First-principles data

- MgS [P4$_2$/mmc, tetragonal]: r²SCAN formation energy per atom -1.23 eV atom⁻¹; vs experiment: MgS (rock-salt, Fm-3m): formation enthalpy -351 kJ/mol, or -1.82 eV/atom (298 K)
- ordered Sc$_{0.2}$Ga$_{0.2}$Al$_{0.6}$N [Imm2, orthorhombic]: PET-OMat-S (machine-learned potential) formation energy per atom -1.26 eV atom⁻¹
- FePd8Al2 [Immm]: r²SCAN formation energy per atom -0.49 eV atom⁻¹
- PtNi$_2$ [Immm, orthorhombic]: r²SCAN formation energy per atom -0.09 eV atom⁻¹
- Cu$_5$Rh [C2/m, monoclinic]: r²SCAN formation energy per atom 0.01 eV atom⁻¹
- La2RhSi [Amm2]: r²SCAN formation energy per atom -0.80 eV atom⁻¹
- Rh$_2$Nb [P6$_3$/mmc, hexagonal]: GGA-PBEsol formation energy per atom -0.43 eV atom⁻¹
- Nd$_2$PrCe$_3$N$_6$ [C2/m, monoclinic]: r²SCAN formation energy per atom -1.65 eV atom⁻¹
- CuIn$_3$Cl$_4$ [I-42m, tetragonal]: HSE06 formation energy per atom -0.72 eV atom⁻¹
- V$_2$NbTa$_2$N$_5$ [P3m1, trigonal]: HSE06 formation energy per atom -1.24 eV atom⁻¹
- InZr$_2$N [R3m, rhombohedral]: GGA-PBEsol formation energy per atom -1.20 eV atom⁻¹
- La2FeTiSe6 [Fm-3m]: MACE-MPA-0 (machine-learned potential) formation energy per atom -1.11 eV atom⁻¹
- ordered Mg$_{0.5}$Cd$_{0.5}$Zn$_2$Rh$_4$Ge [I4/mmm, tetragonal]: GGA-PBEsol formation energy per atom -0.48 eV atom⁻¹
- Na$_{1.5}$Li$_{1.5}$ScF$_6$ garnet: r²SCAN formation energy per atom -3.57 eV atom⁻¹
- Mo2ReSnS8 [Amm2]: r²SCAN+D3(BJ) formation energy per atom -0.59 eV atom⁻¹
- AgNaKBr$_3$ [P2$_1$/m, monoclinic]: r²SCAN+rVV10 formation energy per atom -1.37 eV atom⁻¹
- TiU$_2$Rb$_3$Te$_6$ [C2/m, monoclinic]: r²SCAN+rVV10 formation energy per atom -1.16 eV atom⁻¹
- Co$_2$YB$_2$ [Fddd, orthorhombic]: r²SCAN+rVV10 (remark: doubtful: it includes the strain energy of another functional's geometry) formation energy per atom -0.50 eV atom⁻¹
- ordered Ba$_{0.5}$Sr$_{0.5}$LaCuS$_3$ [Amm2, orthorhombic]: r²SCAN formation energy per atom -1.98 eV atom⁻¹
- LaNiBi [F-43m]: PET-OMat-S (machine-learned potential) formation energy per atom -0.67 eV atom⁻¹
- dwornikite (NiSO$_4$·H$_2$O): r²SCAN+D3 formation energy per atom -1.35 eV atom⁻¹
- Be$_2$ZnS$_3$ [Fdd2, orthorhombic]: r²SCAN+rVV10 formation energy per atom -1.13 eV atom⁻¹
- Ca3Nb2O8 [Cmce]: HSE06 formation energy per atom -3.01 eV atom⁻¹
- AcInCs$_2$Br$_6$ [P2$_1$/c, monoclinic]: r²SCAN+rVV10 formation energy per atom -1.89 eV atom⁻¹
- Bi$_2$MgSr [I4/mmm, tetragonal]: r²SCAN+rVV10 formation energy per atom -0.73 eV atom⁻¹
- Al$_7$MgSr$_2$ [P-4m2, tetragonal]: MACE-MPA-0 (machine-learned potential) formation energy per atom -0.21 eV atom⁻¹
- Pt$_9$Si [Pmma, orthorhombic]: r²SCAN formation energy per atom -0.24 eV atom⁻¹
- Pt3ZnPbSb [P1]: HSE06 (remark: doubtful: it includes the strain energy of another functional's geometry) formation energy per atom -0.49 eV atom⁻¹
- Mo$_2$TiWS$_8$ [Imm2, orthorhombic]: PET-MAD-S 1.6 (machine-learned potential) (remark: doubtful: it includes the strain energy of another functional's geometry) formation energy per atom -1.05 eV atom⁻¹
- KInO$_2$F$_2$ [P4$_2$/mmc, tetragonal]: r²SCAN formation energy per atom -1.88 eV atom⁻¹
- coesite (SiO$_2$): r²SCAN formation energy per atom -3.04 eV atom⁻¹; vs experiment: formation enthalpy -216.4 kcal/mol (coesite)
- RhMnZr$_2$ [P4/mmm, tetragonal]: HSE06 (remark: doubtful: it includes the strain energy of another functional's geometry) formation energy per atom -0.27 eV atom⁻¹